Task: estimate the r2SCAN result for barium silver indium germanide (BaAg$_{2}$InGe) (Imm2).
Answer: volume of the unit cell (Z = 2) 249.1 Å³